Computed values

Q: What does WC give for cubic Co8Mn3FeGa4 in Pm-3m (remark: another spin order may be lower)?
A: The magnetic moment per formula unit is 17.27 μB.

Q: What does PBEsol+SOC give for monoclinic FeGaI6 in Cm (remark: another spin order may be lower)?
A: The magnetic moment per formula unit is 4.91 μB.

Task: estimate the r²SCAN result for Gd(CN2)F in Cmcm.
Answer: magnetic moment per formula unit 0.00 μB

Q: What does LDA give for monoclinic CoNiSi2 in P2_1/m?
A: The magnetic moment per formula unit is 0.32 μB.